Within DFT-HSE06, a Ge-on-Zr substitution adjacent to the F interstitial in m-zirconia (remark: Ge_Zr–F_i(+2) can rearrange into a lower defect; Ge_Zr–F_i can rearrange into a lower defect; the host may rearrange around Ge_Zr–F_i(+2); F_i(+1) can rearrange into a lower defect; F_i can rearrange into a lower defect) is found to have an Eb for Ge_{Zr}⁺¹ + F_{i}⁺¹ -> (Ge_{Zr}–F_{i})⁺² (isolated defects minus complex) of 0.14 eV.
A C-on-O substitution adjacent to a C-on-O substitution in α-alumina in R-3c was studied in DFT-r2SCAN (remark: C_O–C_O(-4) may not be converged; a level of C_O–C_O may be missing), where its Eb for C_{O}⁻² + C_{O}⁻² -> (C_{O}–C_{O})⁻⁴ (isolated defects minus complex) equals -0.24 eV.